Calculated properties

CaZnO2 (I41/amd) | SevenNet-0 (machine-learned potential) | lowest q = 0 optical phonon frequency ν_opt (minus sign if imaginary) -117.4 1/cm
KF (Fm-3m) | GGA-PBEsol | maximum zone-centre vibrational frequency of the computational cell 202.6 1/cm